Computed values

* ZrNbC [P-3m1], at 10 GPa: DFT-r2SCAN volume strain εV -5.234 %